| Crystal | Space group | Functional | Remark | Formation energy [eV per atom] |
|---|---|---|---|---|
| MgRuB4 | Pbam | r2SCAN+rVV10 | - | -0.25 |
| La₂AgZn₃Ga₄ | P4̄m2 | r2SCAN | - | -0.54 |
| RbTlB2Br8 | R-3 | r2SCAN+rVV10 | - | -0.89 |
| BaPd₃Si₅ | C2/m | r2SCAN | - | -0.51 |
| perovskite-type CeRh₃B | - | r2SCAN | - | -0.80 |
| C₁₄H₁₆CdN₂O₆S | C2/c | r2SCAN+rVV10 | - | -0.43 |
| NiAsO₂ | P2/c | r2SCAN | - | -0.94 |
| CuGeSb | P2₁3 | LAK | doubtful: it includes the strain energy of another functional's geometry | 0.34 |
| Mg₂SbN₃ | C2/m | r2SCAN | - | -0.53 |
| YHf15Ti16Al16 | P-3m1 | r2SCAN | - | -0.33 |
| Y₃Mg₃PdCu₂ | P6̄2m | r2SCAN | - | -0.35 |
| TiHf2NbO8 | C222 | r2SCAN+D3(BJ) | doubtful: it includes the strain energy of another functional's geometry | -3.39 |